alpha-quartz BeF2 (space group P3121) by rev-vdW-DF2 -> total magnetic moment 0.00 μB per formula unit
K3V2Cl9 (space group P6_3/mmc, No. 194) by r²SCAN+U+rVV10 -> magnetic moment 4.00 μB/formula unit
Th2AlH4 (space group I4/mcm, No. 140) by r²SCAN+rVV10 -> magnetic moment 0.00 μB/formula unit
Sc3CoCu2 (space group P4/mmm, No. 123) by vdW-DF-C09 -> magnetic moment per formula unit 0.13 μB
RbLiU2Se5 (space group I4/mcm, No. 140) by r²SCAN+rVV10 -> total magnetic moment 4.00 μB per formula unit
MgCo4O5 (space group I-4, No. 82) by PBE (remark: another spin order may be lower) -> net moment 11.98 μB/formula unit
CaMg2MnSe4 (space group Fmmm, No. 69) by HSE06 -> net moment per formula unit 0.00 μB
TiW2O7 (space group I-4m2, No. 119) by HSE06+D3 -> net moment per formula unit 0.41 μB
CoPdAu6 (space group Fm-3m, No. 225) by PBEsol -> net magnetic moment 0.00 μB per formula unit
NaSbTe2 (space group R-3m, No. 166) by HSE06+D3 -> total spin moment 0.00 μB per formula unit
CsCr2NS2 (space group Pmm2, No. 25) by PBE -> net moment per formula unit 0.00 μB
PbMoF6 (space group R-3, No. 148) by LDA+SOC -> total spin moment 1.98 μB/formula unit